[EAM (force field)] MoCo2Ni (space group I-4m2): unit cell volume = 97.29 Å³, number of atoms in the cell = 8
[r2SCAN+rVV10] C5H4BaN2O5 (space group P-1): cell volume V = 720.1 Å³, number of formula units Z = 4
[r2SCAN+rVV10] ZrS2 (space group R-3m): volume of the unit cell (hexagonal axes, 9 atoms) = 210.6 Å³
[r2SCAN+D3(BJ)-ATM] Ge2TaTi3 (space group I4mm): conventional cell volume = 191.5 Å³, number of formula units Z = 2
[r2SCAN] CMgNb2O2 (space group P-3m1): unit-cell volume (6 atoms) = 65.22 Å³, volume per atom = 10.87 Å³
[r2SCAN] Cd2MgO3 (space group Cmc2_1): volume of the unit cell = 349.7 Å³, number of atoms in the cell = 24
[HSE06] MgZr2O5 (space group Cmcm): unit cell volume = 428.8 Å³, number of formula units Z = 4
[PBE] CsDyTe3Zn (space group Cmcm): unit-cell volume (Z = 4) = 902.4 Å³